Calculated properties

At the r²SCAN+U+rVV10 level, FeH2C8O8F12 [P-1] shows an electron band mass of 45.00 mₑ.
At the r²SCAN+U level, SrLaVO$_4$ [#107] shows an electron band mass of 0.84 mₑ.